First-principles data

PBE+U gives Mn2FeNbO6 [R3] a volume of the unit cell (hexagonal axes) of 347.7 Å³, a number of formula units Z of 3 and a volume per atom of 11.59 Å³.
OFR2 predicts that Ga2Al2Ti2Lu [Imm2, no. 44] has a volume of the unit cell (14 atoms) of 240.1 Å³.
r2SCAN predicts that Pt2NiCo4Fe [P4/mmm, no. 123] has a volume of the unit cell of 98.32 Å³ and a number of formula units Z of 1.
r2SCAN gives Rh4Mg3Sc [R-3m, no. 166] a volume of the unit cell (hexagonal axes) of 363.4 Å³ and a number of atoms in the cell of 24.
vdW-DF gives Al3Ga2In3PN7 [Cm, no. 8] a volume of the unit cell of 465.4 Å³ and a number of atoms in the cell of 32.
r2SCAN gives Zn2CdHgSe4 [Pmm2, no. 25] a volume of the unit cell (8 atoms) of 206.4 Å³.
rev-vdW-DF2 gives Sn3TaTe4S2Se2 [Pm, no. 6] a volume of the unit cell (Z = 1) of 338.5 Å³.
optB86b-vdW gives kawazulite (Bi2Te2Se) a volume of the unit cell (hexagonal axes) of 489.4 Å³, a number of formula units Z of 3 and a volume per atom of 32.63 Å³.
PBEsol gives Ti4C2AsSe [P-6m2, no. 187] a volume of the unit cell of 104.0 Å³ and a number of atoms in the cell of 8.
PBEsol gives CsCl-type OsTi a volume of the unit cell of 28.69 Å³ and a number of atoms in the cell of 2.
PET-OMAD-S (machine-learned potential) gives BeCu2GeSe4 [Amm2] a volume of the unit cell (Z = 2) of 319.6 Å³.
MS-PBEl predicts that NaSrScF6 [P312] has a volume of the unit cell of 147.1 Å³ and a number of formula units Z of 1.
PBEsol predicts that NiFeMn2 [Pmm2, no. 25] has a volume of the unit cell (4 atoms) of 40.59 Å³.
HSE06 predicts that CdZnBeTe3 [Cc, no. 9] has a volume of the unit cell (24 atoms) of 680.4 Å³.
PBEsol predicts that SiO2 [C2221] has a volume of the unit cell of 367.1 Å³ and a number of formula units Z of 8.
LDA gives InNi3Si2 [P6/mmm, no. 191] a volume of the unit cell (Z = 1) of 80.03 Å³.
r2SCAN+U gives Cr2MnLiF8 [Cmm2, no. 35] a volume of the unit cell of 283.2 Å³ and a number of formula units Z of 2.
r2SCAN predicts that Sn4S5 [I4/m, no. 87] has a volume of the unit cell (Z = 2) of 440.9 Å³.
r2SCAN predicts that WTa2 [I4/mmm, no. 139] has a volume of the unit cell of 103.4 Å³ and a number of formula units Z of 2.
MACE-MPA-0 (machine-learned potential) gives TaW4GeSi9 [I4mm] a volume of the unit cell (30 atoms) of 415.2 Å³.
r2SCAN predicts that ZnGa2SiAs4 [I-42m] has a volume of the unit cell (Z = 2) of 353.6 Å³ and a volume per atom of 22.10 Å³.
PBE predicts that ordered Ge0.5Sn0.5C [R3m, no. 160] has a volume of the unit cell (hexagonal axes) of 178.1 Å³, a number of atoms in the cell of 12 and a volume per atom of 14.84 Å³.
PBE predicts that Ir2Mn5Zn [Amm2, no. 38] (remark: doubtful) has a volume of the unit cell of 205.0 Å³, a number of atoms in the cell of 16 and a volume per atom of 12.81 Å³.
r2SCAN predicts that AlPdTa [I4mm, no. 107] has a volume of the unit cell of 92.50 Å³ and a number of atoms in the cell of 6.
PBE predicts that SnRb2As2 [Ibam, no. 72] has a volume of the unit cell of 760.8 Å³ and a number of formula units Z of 4.
r2SCAN+U gives NiGaF5 [C2] a volume of the unit cell of 1569 Å³ and a number of formula units Z of 20.
r2SCAN predicts that CeRhIrGe2 [P4/nmm] has a volume of the unit cell of 182.7 Å³ and a number of atoms in the cell of 10.
r2SCAN gives gamma-TiH [P4_2/mmc, no. 131] a volume of the unit cell (4 atoms) of 39.59 Å³.
PBE gives GaScO3 [P6_3/mmc, no. 194] a volume of the unit cell of 114.1 Å³, a number of formula units Z of 2 and a volume per atom of 11.41 Å³.
B3LYP predicts that PrLuSe3 [Cmcm] has a volume of the unit cell (20 atoms) of 551.8 Å³.
PBEsol gives SrSb2 [P2_1/m, no. 11] a volume of the unit cell (6 atoms) of 182.3 Å³ and a volume per atom of 30.38 Å³.
PBEsol predicts that ZnMgTe2 [Pna2_1, no. 33] has a volume of the unit cell of 489.6 Å³, a number of formula units Z of 4 and a volume per atom of 30.60 Å³.